First-principles data

When CoPtH6 in R-3 is calculated with mBEEF, the unit cell volume (hexagonal axes, Z = 3) is 176.1 Å³. We ran r²SCAN+rVV10 on Ag2Zn2S3 in F222 and found that its unit cell volume is 566.2 Å³ and its number of formula units Z is 4. When Zn2CaRb2Se3S in #8 is calculated with LDA, the unit cell volume (Z = 2) is 457.4 Å³. We ran PET-OMat-S (machine-learned potential) on MgPb5Se6 in #12 and found that its unit cell volume is 686.0 Å³ and its number of atoms in the cell is 24.